First-principles data

a dielectric-dependent hybrid+SOC run on β-Ga₂O₃–β-AlGaO₃ heterointerface, (010) orientation, at the in-plane lattice constant of β-Al₀.₇₅Ga₁.₂₅O₃ (remark: this method failed a lab check: barrier for holes) finished: valence band step from β-AlGaO₃ to β-Ga₂O₃ = 0.00637 eV
a dielectric-dependent hybrid+SOC run on β-Al₁.₂₅In₀.₂₅Ga₀.₅O₃–β-Ga₂O₃ heterointerface, (2̄01) orientation, at the in-plane lattice constant of β-Al₀.₅Ga₁.₅O₃ (remark: this method failed a lab check: barrier for holes) finished: valence band step from β-Ga₂O₃ to β-Al₁.₂₅In₀.₂₅Ga₀.₅O₃ = -0.094 eV
a dielectric-dependent hybrid+SOC run on AgNb0.5Sb0.5O3/K0.5Ag0.5Ta0.5Nb0.5O3 on AgNb0.5Sb0.5O3(001) finished: valence band step from K₀.₅Ag₀.₅Ta₀.₅Nb₀.₅O₃ to AgNb₀.₅Sb₀.₅O₃ = 0.140 eV, calculated band gap E_g of AgNb₀.₅Sb₀.₅O₃ = 3.405 eV, calculated band gap E_g of K₀.₅Ag₀.₅Ta₀.₅Nb₀.₅O₃ = 3.045 eV
HSE06+SOC run on Hg0.5Zn0.5S/Ge on GaAs(110) finished: valence band step from Ge to Hg₀.₅Zn₀.₅S = -1.490 eV, calculated band gap E_g of Hg₀.₅Zn₀.₅S = 1.574 eV, calculated band gap E_g of Ge = 0.711 eV
HSE06+SOC run on Zn₀.₁₈₇₅Mg₀.₈₁₂₅Se₀.₈₁₂₅Te₀.₁₈₇₅–In₀.₄₃₇₅Al₀.₂₅Ga₀.₃₁₂₅As₀.₂₅P₀.₁₂₅Sb₀.₆₂₅ heterointerface, (110) orientation, at the in-plane lattice constant of GaSb finished: valence band step from In₀.₄₃₇₅Al₀.₂₅Ga₀.₃₁₂₅As₀.₂₅P₀.₁₂₅Sb₀.₆₂₅ to Zn₀.₁₈₇₅Mg₀.₈₁₂₅Se₀.₈₁₂₅Te₀.₁₈₇₅ = -1.570 eV, calculated band gap E_g of Zn₀.₁₈₇₅Mg₀.₈₁₂₅Se₀.₈₁₂₅Te₀.₁₈₇₅ = 2.580 eV, calculated band gap E_g of In₀.₄₃₇₅Al₀.₂₅Ga₀.₃₁₂₅As₀.₂₅P₀.₁₂₅Sb₀.₆₂₅ = 0.722 eV
HSE06+SOC run on Al0.3125Ga0.6875N/Al0.125Ga0.875N on GaN(0001) (remark: this method failed a lab check: barrier for holes) finished: valence band step from Al₀.₁₂₅Ga₀.₈₇₅N to Al₀.₃₁₂₅Ga₀.₆₈₇₅N = -0.112 eV
a dielectric-dependent hybrid+SOC run on KTaO3/SrSnO3 on SrSnO3(001) finished: valence band step from SrSnO₃ to KTaO₃ = 0.499 eV, calculated band gap E_g of KTaO₃ = 3.658 eV, calculated band gap E_g of SrSnO₃ = 4.281 eV
HSE06+SOC run on AlGaN (Al fraction 0.3125)–InAlN (In fraction 0.0625) heterointerface, (0001) orientation, at the in-plane lattice constant of GaN (remark: this method failed a lab check: barrier for holes) finished: valence band step from In₀.₀₆₂₅Al₀.₉₃₇₅N to Al₀.₃₁₂₅Ga₀.₆₈₇₅N = 0.308 eV